wurtzite gallium nitride (P6₃mc), H interstitial defect paired with B at the Ga position (Hᵢ–B_{Ga})
functional: HSE06
remark: shallow levels aren't counted
most favorable charge state for all EF from VBM to CBM: 1 e

diamond cubic Si (Fd-3m), Al on Si's site next to interstitial F
functional: HSE06
remark: shallow levels aren't counted
most favorable charge state for all EF from VBM to CBM: 0 e